Calculated properties

Q: What does evGW@r²SCAN give for orthorhombic MgZnHfO4 in Imma, #74?
A: The computed band gap is 6.22 eV.

Task: estimate the PBEsol+DMFT result for tetragonal VFe3 in I4/mmm, #139 (on the lattice of VPt3).
Answer: largest lasting moment of a d shell in the paramagnet 2.072 μB and largest instantaneous moment of a d shell 2.544 μB

Q: What does the study of doping limits (r²SCAN+rVV10, against HSE06's band edges) give for monoclinic CaSc2Te4 in C2/m, #12?
A: The p-type doping limit above the valence-band top is -0.03 eV and the n-type doping limit below the conduction-band bottom is 0.17 eV.

Q: What does r²SCAN+rVV10 give for trigonal LiTl2RhCl6 in P-3m1, #164?
A: The field gradient Vzz (Li) is 0.043 ×10²¹ V/m², the field gradient's asymmetry (Li) is 0.00, the quadrupole coupling size (Li) is 0.042 MHz, the highest NQR line (Li) is 0.021 MHz, the field gradient Vzz (Tl) is 3.39 ×10²¹ V/m² and the field gradient's asymmetry (Tl) is 0.00.

Task: estimate the r²SCAN+rVV10 with HSE06 band edges result for the fluorite CaF2 (111)/β-TeO3 (10-11) heterojunction.
Answer: valence offset (film less substrate) -0.437 eV and conduction offset (film less substrate) 5.91 eV

Task: estimate the PET-MAD-S 1.6 (machine-learned potential) result for orthorhombic Ag2TiSeTe2 in Cmc21, #36.
Answer: formation energy -0.47 eV per atom

Q: What does PBEsol give for cubic Ir2CuAl in Fm-3m, #225?
A: The volume is 13.1 Å³ per atom.

Q: What does HSE06 + spin-orbit coupling give for electrons in C6H12Cl2GeSe2 in Cmc21?
A: The Seebeck coefficient at 300 K (doping 1e+18 per cm³) is -606 μV/K, the Seebeck coefficient at 300 K (doping 1e+19 per cm³) is -409 μV/K, the Seebeck coefficient at 300 K (doping 1e+20 per cm³) is -222 μV/K and the Seebeck coefficient at 300 K (doping 1e+21 per cm³) is -67 μV/K.

Q: What does r²SCAN+rVV10 give for triclinic C8H6BrCl3O in P-1, #2?
A: The elastic constant (C45) is -1.0 GPa, the elastic constant (C46) is -1.1 GPa and the elastic constant (C56) is 1.4 GPa.

Task: estimate the r2SCAN result for tetragonal Ag2CdO4 in I41/amd, #141.
Answer: gap slope with pressure -35.8 meV/GPa, computed gap slope with log volume 2.23 eV and hydrostatic bulk modulus 62.3 GPa

Q: What does r²SCAN+U give for cubic Rb2UTaO6 in Fm-3m, #225?
A: The sizes of spin moments (with spin-orbit coupling, U) is 0.85 μB.

Q: What does r2SCAN give for tetragonal PdPtSe2 in P-4m2, #115?
A: The plasma frequency is 0.90 eV, the rms Fermi velocity is 2.36 ×10⁵ m/s, the resistivity times mean free path is 155 ×10⁻¹⁶ Ω m², the lowest plasma frequency is 0.83 eV, the highest plasma frequency is 1.01 eV and the resistivity times mean free path along best axis is 118 ×10⁻¹⁶ Ω m².

Task: estimate the r²SCAN+rVV10 with HSE06 band edges result for the tetragonal AlGaAs2 (112) [zincblende (110)]/spinel Mg2GeO4 (110) heterojunction.
Answer: valence offset (film less substrate) 2.80 eV and conduction offset (film less substrate) -0.70 eV

Q: What does r²SCAN+rVV10 give for Ca2PbSe3 in Immm?
A: The distance to the next valence band is 0.90 eV.

Q: What does r²SCAN + spin-orbit coupling give for monoclinic Ta2PdSe2S4 in C2/m, #12 (remark: The undoped crystal's own electrons and holes change the coefficient by 10 μV/K or more up to 10²⁰ per cm³ at 300 K, up to 10²⁰ at 600 K and up to 10²¹ at 900 K, and the second set's often at heavier doping and lower temperature too. Those values, of which some even have their sign reversed, hang on the overlap, and on giving electrons and holes the same relaxation time. r2SCAN can close a real gap. HSE06 gives these bands no gap)?
A: The undoped conductivity over relaxation time (300 K) is 70 ×10¹⁸ per Ω m s, the undoped conductivity over relaxation time (600 K) is 70 ×10¹⁸ per Ω m s and the undoped conductivity over relaxation time (900 K) is 70 ×10¹⁸ per Ω m s.

Task: estimate the HSE06 result for Al_In-C_O in bixbyite In2O3 in Ia-3, #206 (remark: Al_In–C_O(+6) may not be converged; shallow levels aren't counted).
Answer: highest stable charge 6 e

Task: estimate the r2SCAN result for Ru12Zn2P7 in P-6.
Answer: computed band gap 0.00 eV

Q: What does r2SCAN give for cubic Sc12Co6Al in Im-3, #204?
A: The bulk modulus is 75 GPa.

Task: estimate the PBEsol result for AgSn2 in Fm-3m.
Answer: lowest optical phonon at the zone centre (negative if imaginary) 95.24 cm⁻¹

Task: estimate the r²SCAN+rVV10 and r²SCAN result for trigonal SrMg2BiSb in P3m1, #156.
Answer: strongest infrared line 210 cm-1, strongest infrared line's intensity 707 km/mol, total infrared intensity 1260 km/mol and highest polar longitudinal frequency 257 cm-1

Q: What does MS-PBEl give for the point defect Pt_Cu in monoclinic Co3CuAl4 in P2/m, #10 (1 in 4)?
A: The density of states within about 0.4 eV of the Fermi level is 0.453 states/eV per atom.

Task: estimate the r2SCAN result for monoclinic K2Mg(NH2)4 in P21/c, #14.
Answer: mean Bader basin volume (K) 20.5 Å³, mean Bader basin volume (Mg) 5.6 Å³, mean Bader basin volume (N) 20.4 Å³ and mean Bader basin volume (H) 4.7 Å³

Task: estimate the r²SCAN+rVV10 result for monoclinic AgCuGa2Te2Se2 in C2, #5.
Answer: shear modulus 22 GPa and Young's modulus 59 GPa

Task: estimate the Stillinger-Weber (force field) result for tetragonal ordered CdSe0.2Te0.8 in I-4, #82.
Answer: shear modulus (Hill average) 21.65 GPa, Young's modulus (Hill average) 55.91 GPa, elastic constant C11 70.32 GPa, elastic constant C12 30.17 GPa, elastic constant C13 33.25 GPa and elastic constant C33 67.42 GPa